Simulation summary

amorphous Co63B24Mo13 / DFT-r2SCAN (remark: a learned potential made the glass) / ρ 8.563 g/cc / average atomic coordination 12.0 / avg. bond length 2.427 Å / formation energy 0.0491 eV atom⁻¹
Ba2Nb2O7 (space group C2/m), +3% uniaxial strain along [010] / DFT-r2SCAN / lowest ω_opt(Γ) (< 0 if imaginary) 54.40 cm^-1 / mean electronic dielectric constant ε∞ 3.094 / isotropically averaged refractive index n(λ → ∞) 1.759